{"formula": "YSc3P4", "sg": "Cmmm", "xc": "r2SCAN", "bare conduction-electron plasma energy E_p [eV]": 2.38, "energy of the lowest plasmon mode [eV]": 0.60, "transparency window width above the plasmon energy [eV]": 0.26, "fraction of incident sunlight absorbed by an opaque specimen [%]": 59, "luminous transmittance of a 10 nm thick film [%]": 34, "hyperbolic window width [eV]": 0.00}
{"formula": "Cu3N", "sg": "Pm-3m", "case": "at 300 K", "xc": "r2SCAN", "phonon frequency below which 50% of the heat is carried [cm⁻¹]": 96, "phonon frequency below which 90% of the heat is carried [cm⁻¹]": 268}
{"formula": "W2Al5", "sg": "No. 127", "xc": "r2SCAN", "N(E_F) [per eV per atom]": 0.41}
{"formula": "Ag5Si", "sg": "No. 189", "xc": "r2SCAN", "E_f [eV/atom]": 0.14}